DFT results

compound	symmetry	functional	result
rhombohedral NbLiO3	R3c, rhombohedral	PBE	volume of the conventional unit cell (hexagonal axes) 325.7 Å³; number of atoms in the cell 30
rock-salt KBr	-	WC	volume of the conventional unit cell 284.8 Å³; number of formula units Z 4
Ta2Co2Ag	P4/mbm	LDA	volume of the conventional unit cell (10 atoms) 140.1 Å³; volume per atom 14.01 Å³
NiFe2P	I-4, tetragonal	r2SCAN	volume of the conventional unit cell (Z = 8) 360.6 Å³
ThAs2	Pnma, orthorhombic	r2SCAN	volume of the conventional unit cell (12 atoms) 291.4 Å³; volume per atom 24.28 Å³
WMnZnBr7	C2/m, monoclinic	r²SCAN+U+rVV10	volume of the conventional unit cell 1170 Å³; number of formula units Z 4
NbW	Fd-3m, cubic	r2SCAN	volume of the conventional unit cell (16 atoms) 267.8 Å³; volume per atom 16.74 Å³
BeSe	P-3m1, trigonal	LDA	volume of the conventional unit cell (4 atoms) 69.90 Å³; volume per atom 17.48 Å³